Q: What does r²SCAN+rVV10 give for Al$_{3}$CoCu$_{3}$Ni$_{2}$Zn$_{3}$ [Cmm2, #35]?
A: The unit cell volume (Z = 2) is 287.8 Å³.

Task: estimate the rev-vdW-DF2 result for alpha-GeSe [Pnma].
Answer: unit cell volume (8 atoms) 188.9 Å³

Task: estimate the GGA-PBEsol result for Be$_{2}$Cd$_{3}$SSe$_{4}$ [R3m, #160].
Answer: unit cell volume (hexagonal axes) 682.3 Å³ and number of formula units Z 3

Task: estimate the r²SCAN result for Mg$_{3}$O$_{6}$W [R$\bar{3}$, #148].
Answer: unit cell volume (hexagonal axes, Z = 6) 652.5 Å³